Calculated properties

According to r2SCAN meta-GGA, Heusler Co<sub>2</sub>ZrSn has a unit-cell volume of 245.4 Å³ and a number of formula units Z of 4.
According to DFT (PBE), cubic Cs<sub>2</sub>TlBi in Fm-3m, #225 has a unit-cell volume of 775.0 Å³ and a number of formula units Z of 4.
According to DFT (PBE), Th2S3-type Ti2O3 in Pnma has a unit-cell volume (Z = 4) of 184.0 Å³.
At the DFT (PBEsol) level, Zr4TiTaN6 in Amm2 shows a unit-cell volume of 267.7 Å³, a number of formula units Z of 2 and a volume per atom of 11.15 Å³.